First-principles data

r²SCAN+rVV10 gives the Sr2YGaTe5 (100) surface in Cmc21, No. 36 (top layer a half layer of Sr2YGaTe5, then Sr2YGaTe5, from the bulk band edges) a surface ionization energy of 4.85 eV. r2SCAN gives La2ZrPt4Ge3 in P-4m2, No. 115 a states at Fermi level with spin-orbit coupling of 0.62 per eV per atom. r2SCAN gives Ca2Ru2Zn15 in R-3m a states at the Fermi level of 0.37 per eV per atom. r²SCAN+rVV10 gives AgGe4Te5 in I4/mmm, No. 139 an interband ε2 (3 eV) of 12 and an interband ε2 (5 eV) of 2.4. r²SCAN shifted to the HSE06 gap gives Ca2ScUS6 in P21/c, No. 14 a computed onset above band gap of 0.54 eV, an onset of direct absorption at 10 per μm of 3.23 eV, a direct absorption at 589 nm of 0.00 per μm and an efficiency of an ideal solar cell 0.5 μm thick by direct absorption of 4.9 %. r²SCAN+U+rVV10 gives Cs2CaVCl6 in Fm-3m, No. 225 a computed band gap of 3.18 eV. r2SCAN gives Ru2O5 in C2/m (at 300 K) a median free path (heat carriers) of 100 nm, a median speed (heat carriers) of 3.1 km/s and a median lifetime (heat carriers) of 25 ps. HSE06 with r²SCAN's spin-orbit shift predicts that WSTe/MoSi2N4 bilayer has a computed lower sheet's gap of 2.40 eV and a computed upper sheet's gap of 1.65 eV. r2SCAN predicts that Sr4Pd2In3 in C2/m, No. 12 has a colour CIELAB (L*) of 83, a colour CIELAB (a*) of 1, a colour CIELAB (b*) of 13 and a colour CIELAB (C*) of 13. r2SCAN gives Hf3FeIr2 in Cmmm, No. 65 a volume of 16.9 Å³/atom. HSE06 gives BeP2 in P21/c, No. 14 a computed band gap of 1.72 eV. r²SCAN+rVV10 predicts that C16H16N2O3S in P-1, No. 2 has a hole mass (along a) of 5.6 m_e. r2SCAN gives Cu2BeSiS4 in I-42m, No. 121 an electron mass (in the ab plane) of 0.41 m_e and an electron mass (along c) of 2.3 m_e. r2SCAN predicts that ordered Mg0.25Zn2.75Pt in P4/mmm, No. 123 has a net moment of 0.00 μB/atom. r²SCAN with HSE06 band edges gives N substituting for O (N_O) in Sr2Hf3O8 in C2/m, No. 12 (site 4i at 0.1 0 0.41) (remark: further charges may be stable) an emission width at 300 K (electron capture at charge 0) of 0.70 eV. SevenNet-l3i5 (machine-learned potential) predicts that Pd4Te in P-421c, No. 114 has a shear modulus (Hill average) of 23.15 GPa, a Young's modulus (Hill average) of 65.18 GPa, an elastic constant C11 of 148.7 GPa, an elastic constant C12 of 102.1 GPa, an elastic constant C13 of 108.0 GPa and an elastic constant C33 of 131.4 GPa.